We ran vdW-DF2 on orthorhombic La2PtCuZn4 intermetallic in Amm2 and found that its conventional cell volume (Z = 2) is 353.6 Å³.

When Hf2AlC MAX phase in P63/mmc is calculated with PET-MAD-S 1.6 (machine-learned potential), the conventional cell volume (Z = 2) is 130.5 Å³ and the volume per atom is 16.32 Å³.

We ran r2SCAN+U on cubic Ba4Fe3ZrO12 (barium iron zirconium oxide) in Im-3 and found that its conventional cell volume (Z = 2) is 523.6 Å³.

We ran r2SCAN on ScCo3B in Pm-3m and found that its conventional cell volume is 57.00 Å³, its number of formula units Z is 1 and its volume per atom is 11.40 Å³.

When La3YRh8 in R3m is calculated with r2SCAN, the conventional cell volume (hexagonal axes, Z = 3) is 662.8 Å³.

When tetragonal CoFe2Se4 (cobalt iron selenide) in I-4 is calculated with r2SCAN, the conventional cell volume is 326.1 Å³ and the number of atoms in the cell is 14.

When orthorhombic ZrPtSi2 (zirconium platinum silicide) in Pmn2_1 is calculated with PET-OMAD-S (machine-learned potential), the conventional cell volume is 123.5 Å³ and the number of formula units Z is 2.

We ran r2SCAN+D3(BJ) on monoclinic C12H8O2S in C2/c and found that its conventional cell volume is 944.1 Å³ and its number of formula units Z is 4.

When orthorhombic Y2S2Se in Immm is calculated with HSE06, the conventional cell volume is 276.2 Å³ and the number of atoms in the cell is 10.

When orthorhombic Cd3InAsSe2S in Pmm2 is calculated with r2SCAN, the conventional cell volume (Z = 1) is 223.3 Å³ and the volume per atom is 27.91 Å³.

When tetragonal In2AsP in P-4m2 is calculated with vdW-DF, the conventional cell volume is 98.55 Å³ and the number of formula units Z is 1.

We ran HSE06 on Li7Al in P-1 and found that its conventional cell volume (8 atoms) is 146.7 Å³ and its volume per atom is 18.33 Å³.

When orthorhombic CSi7 in Amm2 is calculated with LDA, the conventional cell volume (16 atoms) is 272.3 Å³ and the volume per atom is 17.02 Å³.

When cubic SrLuTcH6 (strontium lutetium technetium hydride) in F-43m is calculated with r2SCAN, the conventional cell volume (Z = 4) is 379.4 Å³ and the volume per atom is 10.54 Å³.

When monoclinic TaCu intermetallic in P2_1/m is calculated with PET-OMat-S (machine-learned potential), the conventional cell volume (Z = 2) is 60.44 Å³ and the volume per atom is 15.11 Å³.

We ran r2SCAN on hexagonal TiNiSi (titanium nickel silicide) in P-62m and found that its conventional cell volume is 116.5 Å³, its number of atoms in the cell is 9 and its volume per atom is 12.95 Å³.

When Hg7InS6Cl5 in P-1 is calculated with RPBE (remark: it relaxed far from the starting structure), the conventional cell volume is 1625 Å³ and the number of atoms in the cell is 38.

When hexagonal Co7Pt intermetallic in P-6m2 is calculated with r2SCAN, the conventional cell volume (Z = 1) is 90.88 Å³.

We ran r2SCAN on cubic WCr3 intermetallic in Fm-3m and found that its conventional cell volume (16 atoms) is 201.0 Å³.

When monoclinic TeAsI in P2_1/m is calculated with rev-vdW-DF2, the conventional cell volume (Z = 2) is 195.8 Å³.

We ran r2SCAN on Ba3Ta6Si4O26 in P-62m and found that its conventional cell volume (Z = 1) is 546.8 Å³.

When orthorhombic ordered Ge1.5Si1.5C in Pmm2 is calculated with PBEsol, the conventional cell volume (8 atoms) is 125.9 Å³.

When trigonal Zr3Pt2 intermetallic in P-3m1 is calculated with MS-B86bl, the conventional cell volume (Z = 1) is 106.7 Å³.

When orthorhombic SrPtO3 (strontium platinum oxide) in Cmcm is calculated with r2SCAN, the conventional cell volume is 249.1 Å³, the number of atoms in the cell is 20 and the volume per atom is 12.46 Å³.